WCr2Al [Fm-3m] by r²SCAN -> energy above hull 62 meV/atom, cohesive energy 4.70 eV/atom, states at Fermi level 0.09 per eV per atom, unenhanced Sommerfeld coefficient 0.84 mJ/(mol K²), density 9.57 g/cm³, formation energy with spin-orbit coupling -0.051 eV/atom
AgCu2VSe4 [P-42m] by r²SCAN -> vibrational entropy (50 K) 43.2 J/(mol K), vibrational entropy (100 K) 110.4 J/(mol K), vibrational entropy (200 K) 216.8 J/(mol K), vibrational entropy (298 K) 288.8 J/(mol K), vibrational entropy (600 K) 423.2 J/(mol K), vibrational entropy (1000 K) 524.0 J/(mol K)